We ran r²SCAN+rVV10 with HSE06 band edges on In on Cd's site in CdZnSe2 [Cm] (site 2a at 0 0 0) and found that its transition level above valence band (+1/0) is 1.83 eV and its transition level below conduction band (+1/0) is 0.02 eV.